DFT results

L21 Pd2TiIn by r2SCAN → cell volume 262.2 Å³, number of formula units Z 4, volume per atom 16.39 Å³
Ca2BeN2 (#14) by r2SCAN → volume of the conventional unit cell 284.6 Å³, number of formula units Z 4, volume per atom 14.23 Å³